Calculated properties

Compound & Space group & Method & Result \\
\hline
Be$_{2}$GeSiAs$_{4}$ & I$\bar{4}$, tetragonal & r²SCANh & computed lowest direct bandgap 1.849 eV \\
Ba4AuIn & C2/c & DFT (r2SCAN) & n(Ba 5p) per atom summed over filled states 6.0; DOS-weighted average of E − E$_{F}$ over occupied Ba 5p states -14.52 eV; n(Au 5d) per atom summed over filled states 9.8; DOS-weighted average of E − E$_{F}$ over occupied Au 5d states -4.64 eV; n(In 5s) per atom summed over filled states 1.7; DOS-weighted average of E − E$_{F}$ over occupied In 5s states -4.92 eV \\
PF3 & P213 & HSE06+D3 & computed lowest direct bandgap 7.55 eV; D$_{calc}$ 1.92 g/cc; signed distance to the hull of all other phases (positive above) 36 meV/atom \\
ZnBa$_{2}$S$_{2}$F$_{2}$ & P$\bar{4}$m2, tetragonal & DFT (r2SCAN) & E$_{hull}$ 52 meV/atom; atomisation energy per atom 4.61 eV/atom; D$_{calc}$ 4.84 g/cc \\
HfTeSe & P3m1 & r²SCAN+rVV10 & spin polarization of the current (negative for minority spin) 0.00 %; root-mean-square band velocity at E$_{F}$ 2.26 10⁵ m/s; smallest principal value of the plasma frequency tensor 0.12 eV; plasma energy along the a direction 0.36 eV; plasma frequency for light polarized along b 0.36 eV; intraband plasma frequency for c-axis polarisation 0.12 eV \\
C$_{10}$H$_{9}$BrRu & P2$_{1}$/m, monoclinic & r²SCAN+rVV10 & C–H nearest-neighbor distance 1.08 angstrom; NN C–C separation 1.43 angstrom; C–Br nearest-neighbor distance 1.89 angstrom; Ru–C nearest-neighbor distance 2.14 angstrom \\
alpha-CoSO$_{4}$ & - & hybrid DFT (HSE06) & computed energy gap 4.86 eV \\
In$_{4}$PtPd$_{15}$ & P4/mmm, tetragonal & DFT (r2SCAN) & mean ε2 over 800–2500 nm (interband only, no Drude term) 50 \\